First-principles data

Compound  Space group  System  Functional  Work function [eV]
Zr3Tc2Zn  P-3m1  (0001) surface  r²SCAN  3.61
HoCuIn(101̄0) surface  P6̄2m  terminated by HoCuIn over In  r²SCAN  4.03
Sr₃Ta₄O₁₂(110) surface  Im3̄  terminated by 3 O (out of 4 O) over Sr₂Ta₂O₂  r²SCAN  3.47
Y₃Ge₂(100) surface  P4/mbm  7.5-Å-thick slab  r²SCAN  3.05